Within r²SCAN, BiGaCrO6 in P42nm (at 300 K) is found to have a κ<sub>L</sub> along a in a single 100 nm grain of 5.5 W m⁻¹ K⁻¹, a phonon thermal conductivity in the b direction inside one 100 nm grain of 5.5 W m⁻¹ K⁻¹ and a lattice thermal conductivity along the c axis within a single 100 nm grain of 4.4 W m⁻¹ K⁻¹. NpFe<sub>2</sub>Ge<sub>2</sub> in No. 139 was studied in LDA, where its magnetic moment equals 0.58 Bohr magnetons per atom. Within r²SCAN, TiNb<sub>3</sub>Al<sub>2</sub>C<sub>2</sub> in No. 156 is found to have a product of resistivity and electron mean free path along the least favourable axis of 47.7 ×10⁻¹⁶ Ω m². Y<sub>2</sub>NiAl<sub>4</sub>Ge<sub>2</sub> in No. 139 was studied in r²SCAN, where its ħω_p (intraband, unscreened) equals 3.82 eV, its smallest principal value of unscreened ħω_p equals 1.88 eV, its lowest plasmon excitation energy equals 15.77 eV, its solar absorptance of an opaque sample equals 48 %, its T<sub>vis</sub> of a 10 nm film equals 25 % and its hyperbolic bandwidth equals 0.26 eV. Within r2SCAN+rVV10, Rb<sub>2</sub>Th<sub>2</sub>S<sub>5</sub> in No. 64 (evaluated at temperature T = 600 K) is found to have a κ<sub>L</sub> along a of 0.52 W m⁻¹ K⁻¹, a κ<sub>L</sub>,b of 1.1 W m⁻¹ K⁻¹ and a lattice thermal conductivity along [001] of 1.2 W m⁻¹ K⁻¹. Within r2SCAN+rVV10, amorphous Si54Y40B6 oxynitride with 35% N (remark: a learned potential made the glass) is found to have a high-frequency dielectric constant ε<sub>∞</sub> of 3.56 and a static dielectric constant ε<sub>0</sub> of 12.0. ordered Sr<sub>0.875</sub>Ca<sub>0.125</sub>TiO<sub>3</sub> in No. 221 was studied in HSE, where its calculated bandgap equals 3.35 eV. Within r²SCAN, an yttrium-on-bismuth substitution in rhombohedral Bi<sub>2</sub>Se<sub>3</sub> in No. 166 (1/14 substitution) (remark: doubtful: it includes the strain energy of another functional's geometry) is found to have a ΔE<sub>sub</sub> of -4.30 eV.